When BaCoGa (#11) is calculated with r2SCAN+rVV10, the energy above hull is 167 meV/atom, the cohesive energy is 3.58 eV/atom, the states at Fermi level is 0.47 per eV per atom, the unenhanced Sommerfeld coefficient is 3.33 mJ/(mol K²) and the density is 5.04 g/cm³. We ran r2SCAN+U+rVV10 on CeVCl6 (C2/m) and found that its energy above hull is 103 meV/atom, its states at Fermi level is 0.80 per eV per atom, its unenhanced Sommerfeld coefficient is 15.04 mJ/(mol K²) and its density is 3.20 g/cm³. When CuMnHfSe4 (#74) is calculated with r²SCAN, the energy above hull is 22 meV/atom, the cohesive energy is 4.35 eV/atom, the states at Fermi level is 0.29 per eV per atom, the unenhanced Sommerfeld coefficient is 4.83 mJ/(mol K²), the density is 6.56 g/cm³ and the formation energy with spin-orbit coupling is -0.974 eV/atom. When Pt4Cu3Ga (#139) is calculated with r²SCAN, the energy above hull is 0.0 meV/atom, the cohesive energy is 5.02 eV/atom, the states at Fermi level is 0.37 per eV per atom, the unenhanced Sommerfeld coefficient is 6.88 mJ/(mol K²), the density is 15.8 g/cm³ and the formation energy with spin-orbit coupling is -0.336 eV/atom. When Co2FeSi (#123) is calculated with r²SCAN, the energy above hull is 114 meV/atom, the cohesive energy is 5.00 eV/atom, the states at Fermi level is 0.39 per eV per atom, the unenhanced Sommerfeld coefficient is 3.68 mJ/(mol K²) and the density is 7.62 g/cm³. When Fe2Ni3Pd3 (#47) is calculated with r²SCAN, the energy above hull is 41 meV/atom, the cohesive energy is 4.55 eV/atom, the states at Fermi level is 0.65 per eV per atom, the unenhanced Sommerfeld coefficient is 12.24 mJ/(mol K²) and the density is 9.93 g/cm³. When Sn3SeS2 (#71) is calculated with r2SCAN+rVV10, the energy above hull is 80 meV/atom, the cohesive energy is 3.64 eV/atom, the states at Fermi level is 0.015 per eV per atom, the unenhanced Sommerfeld coefficient is 0.24 mJ/(mol K²), the density is 5.52 g/cm³ and the formation energy with spin-orbit coupling is -0.416 eV/atom. We ran r²SCAN on PdAu14In (#38) and found that its energy above hull is 10 meV/atom, its cohesive energy is 3.47 eV/atom, its states at Fermi level is 0.29 per eV per atom, its unenhanced Sommerfeld coefficient is 11.0 mJ/(mol K²), its density is 17.62 g/cm³ and its formation energy with spin-orbit coupling is -0.069 eV/atom. When RbCuTeSe3 (#11) is calculated with r2SCAN+rVV10, the energy above hull is 46 meV/atom, the cohesive energy is 3.05 eV/atom, the states at Fermi level is 0.14 per eV per atom, the unenhanced Sommerfeld coefficient is 1.98 mJ/(mol K²), the density is 5.08 g/cm³ and the formation energy with spin-orbit coupling is -0.449 eV/atom. We ran r²SCAN on Sr2Ir2Si2B (#12) and found that its energy above hull is 0.0 meV/atom, its cohesive energy is 5.56 eV/atom, its states at Fermi level is 0.31 per eV per atom, its unenhanced Sommerfeld coefficient is 5.04 mJ/(mol K²), its density is 7.28 g/cm³ and its formation energy with spin-orbit coupling is -0.789 eV/atom. When SrPdCu2Ga (#44) is calculated with r²SCAN, the energy above hull is 116 meV/atom, the cohesive energy is 3.62 eV/atom, the states at Fermi level is 0.51 per eV per atom, the unenhanced Sommerfeld coefficient is 6.05 mJ/(mol K²) and the density is 6.94 g/cm³. We ran r²SCAN on Cr6AlGe (#200) and found that its energy above hull is 99 meV/atom, its cohesive energy is 3.52 eV/atom, its states at Fermi level is 0.43 per eV per atom, its unenhanced Sommerfeld coefficient is 8.00 mJ/(mol K²) and its density is 6.52 g/cm³.